Simulation summary

According to DFT-r2SCAN, Sc3NiCuSi in C2, monoclinic has a unit cell volume (Z = 4) of 420.2 Å³.
According to mBEEF, LuIn2 in P6/mmm, hexagonal has a unit cell volume of 71.41 Å³ and a number of atoms in the cell of 3.
At the DFT (LDA) level, Sc4S3N in Pm-3m shows a unit cell volume of 121.7 Å³ and a number of atoms in the cell of 8.
At the DFT-r2SCAN level, VRuIrGa in F-43m, cubic shows a unit cell volume of 218.2 Å³ and a number of formula units Z of 4.
According to r2SCAN+U, Cs2Co5O10 in C2/m, monoclinic has a unit cell volume of 554.9 Å³, a number of atoms in the cell of 34 and a volume per atom of 16.32 Å³.
According to AM05, Mg3Zn3S4Te2 in P3m1, trigonal has a unit cell volume (Z = 1) of 289.2 Å³.
According to DFT-PBE, NaAlGe in P4/nmm, tetragonal has a unit cell volume (6 atoms) of 130.8 Å³ and a volume per atom of 21.80 Å³.
According to HSE06+D3, ScAlSe3 in Cmc21 has a unit cell volume of 475.6 Å³ and a number of atoms in the cell of 20.
At the SevenNet-0+D3(BJ) (machine-learned potential) level, GeSiO4 in C2 shows a unit cell volume of 363.9 Å³, a number of formula units Z of 4 and a volume per atom of 15.16 Å³.
At the DFT-PBEsol level, Np2Pt2In in P4/mbm, tetragonal (remark: not the ground state) shows a unit cell volume of 212.7 Å³ and a number of formula units Z of 2.
At the DFT-PBEsol level, ordered Hf0.5Ti0.5N in Pmmn, orthorhombic shows a unit cell volume of 83.28 Å³ and a number of atoms in the cell of 8.
According to MACE-MPA-0 (machine-learned potential), VWSi4 in C2/m, monoclinic has a unit cell volume (12 atoms) of 158.1 Å³.
At the DFT-r2SCAN level, SrAu3Ag2 in P6/mmm, hexagonal shows a unit cell volume (Z = 1) of 128.0 Å³ and a volume per atom of 21.33 Å³.
At the r2SCAN+rVV10 level, Ca2Rh3Cu2B4 in Fmmm shows a unit cell volume of 577.7 Å³ and a number of formula units Z of 4.
According to MACE-MPA-0 (machine-learned potential), antiperovskite Co3GaN has a unit cell volume (5 atoms) of 52.68 Å³.
According to DFT-r2SCAN, K5AuO2Se in P4/mmm, tetragonal has a unit cell volume (9 atoms) of 254.6 Å³.